First-principles data

With r2SCAN+rVV10, we obtain for C14H18CoN12O8 (space group P-1) a nearest-neighbour bond length d(O–H) of 0.97 Å, a nearest-neighbour bond length d(C–H) of 1.08 Å, a nearest-neighbour bond length d(C–O) of 1.26 Å, a nearest-neighbour N–N distance of 1.31 Å, a nearest-neighbour bond length d(C–N) of 1.33 Å and a nearest-neighbour bond length d(Co–O) of 2.06 Å. Calculations on tetragonal La<sub>2</sub>Ag<sub>4</sub>InGa<sub>3</sub> (space group P-4m2) with r²SCAN yield a nearest-neighbour bond length d(Ag–Ga) of 2.54 Å, a nearest-neighbour bond length d(Ag–In) of 2.73 Å and a nearest-neighbour bond length d(La–Ga) of 3.38 Å.